First-principles data

Within r2SCAN+rVV10, CsPb<sub>2</sub>F<sub>5</sub> [I4/mmm, tetragonal] is found to have a m* of holes parallel to the (001) plane of 0.70 m0.